compound  symmetry  case  theory  result
α-BaAl$_{2}$Ge$_{2}$  -  -  r2SCAN meta-GGA  energy above hull 0.0 meV/atom; cohesive energy 3.89 eV/atom; states at Fermi level 0.05 per eV per atom; unenhanced Sommerfeld coefficient 0.60 mJ/(mol K²); density 4.64 g/cm³
TiPt$_{4}$In  No. 63  -  r2SCAN meta-GGA  energy above hull 54 meV/atom; cohesive energy 5.74 eV/atom; states at Fermi level 0.45 per eV per atom; unenhanced Sommerfeld coefficient 6.42 mJ/(mol K²); density 15.49 g/cm³; formation energy with spin-orbit coupling -0.746 eV/atom
MgTiAuIn  No. 99  -  r2SCAN meta-GGA  energy above hull 73 meV/atom; cohesive energy 3.42 eV/atom; states at Fermi level 0.37 per eV per atom; unenhanced Sommerfeld coefficient 3.48 mJ/(mol K²); density 8.36 g/cm³; formation energy with spin-orbit coupling -0.378 eV/atom
CoPd$_{3}$  No. 166  P = 5 GPa  PBEsol+DMFT  electronic heat capacity coefficient γ 93.76 mJ/(mol K²)
LaIrGa  No. 194  -  r2SCAN meta-GGA  energy above hull 25 meV/atom; cohesive energy 5.46 eV/atom; states at Fermi level 0.65 per eV per atom; unenhanced Sommerfeld coefficient 4.62 mJ/(mol K²); density 9.93 g/cm³; formation energy with spin-orbit coupling -0.820 eV/atom
Mg2SrO3  P-3m1  -  r2SCAN meta-GGA  lowest optical phonon at the zone centre (negative if imaginary) 136.6 cm⁻¹; mean linear thermal expansion coefficient at 300 K 12.93 10⁻⁶/K; thermal expansion coefficient across the c axis at 300 K 13.64 10⁻⁶/K; thermal expansion coefficient along the c axis at 300 K 11.51 10⁻⁶/K; mean Grüneisen parameter at 300 K 1.749; heat capacity at constant pressure at 300 K 124.50 J/(mol K)
Ca2InSn3  Cmmm  -  r2SCAN meta-GGA  energy above hull 82 meV/atom; cohesive energy 3.20 eV/atom; states at Fermi level 0.44 per eV per atom; unenhanced Sommerfeld coefficient 6.18 mJ/(mol K²); density 5.66 g/cm³; formation energy with spin-orbit coupling -0.478 eV/atom
T′-La2PdO4  I4/mmm  -  PBEsol+DMFT  electronic heat capacity coefficient γ 1.652 mJ/(mol K²)
LaZnSn  No. 187  -  r2SCAN meta-GGA  energy above hull 28 meV/atom; cohesive energy 3.63 eV/atom; states at Fermi level 0.62 per eV per atom; unenhanced Sommerfeld coefficient 4.38 mJ/(mol K²); density 6.78 g/cm³; formation energy with spin-orbit coupling -0.744 eV/atom
RaPbSi$_{2}$O$_{6}$  No. 63  -  r2SCAN meta-GGA  vibrational entropy (50 K) 31 J/(mol K); vibrational entropy (100 K) 79 J/(mol K); vibrational entropy (200 K) 161 J/(mol K); vibrational entropy (298 K) 225 J/(mol K); vibrational entropy (600 K) 366 J/(mol K); vibrational entropy (1000 K) 484 J/(mol K)
ErRhGa  No. 62  -  r2SCAN meta-GGA  energy above hull 0.0 meV/atom; states at Fermi level 0.53 per eV per atom; unenhanced Sommerfeld coefficient 3.78 mJ/(mol K²); density 10.28 g/cm³
Ta$_{2}$Rh$_{2}$In  No. 139  -  PBEsol+DMFT  electronic heat capacity coefficient γ 9.920 mJ/(mol K²)
Hf$_{8}$Co$_{2}$MgAg  No. 139  -  PBEsol+DMFT  electronic heat capacity coefficient γ 27.48 mJ/(mol K²)
HfZrTi$_{2}$N$_{4}$  No. 166  (11$\bar{2}$0)-oriented surface, 7.8 Å thick film  PBEsol+DMFT  electronic heat capacity coefficient γ 12.352 mJ/(mol K²)
Ru2GaP  P4/mmm  -  PBEsol+DMFT  electronic heat capacity coefficient γ 2.136 mJ/(mol K²)
PtV$_{2}$Se$_{6}$  No. 12  two-dimensional crystal, 2-layer  PBEsol+DMFT  electronic heat capacity coefficient γ 35.820 mJ/(mol K²)